First-principles data

| compound | symmetry | case | experiment | method | result |
|---|---|---|---|---|---|
| Ag2HgGeSe4 | I-42m | - | - | r2SCAN+rVV10 | reflectance dip wavelength 470 nm; dip reflectance 24 % |
| hexagonal potassium fluorosilicate | P6_3mc, no. 186 | - | K2SiF6 (hieratite, Fm-3m): density = 2.75 g/cm³ | r2SCAN meta-GGA | rigidity modulus 15.9 GPa; Young's modulus (Y) 40.5 GPa; Poisson's ratio ν 0.28; volumetric mass density 2.95 g cm⁻³; K 30.3 GPa; universal anisotropy 0.03 |
| Sr2RhIrZn6 | R-3m, no. 166 | - | - | r2SCAN meta-GGA | reflectivity at 450 nm 39 %; reflectivity at 550 nm 36 %; reflectivity at 633 nm 38 %; reflectivity at 650 nm 38 % |
| Ca2SSe | R-3m, no. 166 | - | - | PBEsol on HSE06 bands+SOC | isotropically averaged electron mobility μe at 300 K 70.72 cm²/Vs; ab-plane electron mobility μe at T = 300 K 70.70 cm²/Vs; c-axis electron mobility μn (300 K) 70.77 cm²/Vs; electron mobility parallel to the applied stress at 300 K 70.77 cm²/Vs; mean electron mobility transverse to the applied stress at 300 K 70.70 cm²/Vs; μh (300 K, directional average) 37.50 cm²/Vs |
| FrMgFeF6 | Imma, no. 74 | - | - | r2SCAN+U | magnetization M 0.0 μB/atom |
| pyrite-type manganese diselenide | - | - | formation enthalpy = -180.5 kJ/mol (298 K) | BLYP | E_f -0.3 eV/atom |
| TaAu | P4/mmm, no. 123 | - | - | rMS-RPBEl | N(E) within ~0.2 eV of EF 0.647 states/eV per atom; average Fermi velocity 6.452 10⁵ m/s |
| Y2O2BrI | P4mm, no. 99 | two-dimensional (2D) nanosheet, 2-layer stack | - | HSE06+D3 | me* 5.52 m_e |